First-principles data

trigonal PtZr₂S₂Se₄ in P3m1; rVV10; conventional cell volume 213.0 Å³; number of atoms in the cell 9
monoclinic ZnMgPbN₂ in P2/c; PBE; conventional cell volume (20 atoms) 291.8 Å³
trigonal GeBi₄Te₇ in P3̄m1; rev-vdW-DF2; conventional cell volume 400.2 Å³; number of atoms in the cell 12
monoclinic SnSi₂O₆ in C2/c; PBEsol; conventional cell volume (36 atoms) 440.9 Å³
Mg6CoIn2 in P-62m; r2SCAN; conventional cell volume 186.1 Å³; number of atoms in the cell 9; volume per atom 20.68 Å³
tetragonal Sn₂GaNb₅ in I4/mcm; r2SCAN; conventional cell volume 587.5 Å³; number of atoms in the cell 32; volume per atom 18.36 Å³
monoclinic Mg₂SbN₃ in C2/m; r2SCAN; conventional cell volume 256.8 Å³; number of atoms in the cell 24
Bi2Mo2O7(TeO3)2 in P-1; r2SCAN; conventional cell volume (38 atoms) 540.0 Å³; volume per atom 14.21 Å³
Al6SbAsTe4 in C2/m; r2SCAN; conventional cell volume (24 atoms) 563.2 Å³
LiYCu4 in F-43m; PBEsol; conventional cell volume 351.9 Å³; number of atoms in the cell 24
orthorhombic PtYCaSi₃ in Imm2; r2SCAN; conventional cell volume 236.2 Å³; number of formula units Z 2; volume per atom 19.68 Å³
ZB GaAs; r2SCAN; conventional cell volume (Z = 4) 181.9 Å³